Cu2SnS3 (Imm2)
functional: MACE-MPA-0 (machine-learned potential)
minimum optical phonon frequency ω_min at the Γ point (imaginary modes negative): 69.02 cm-1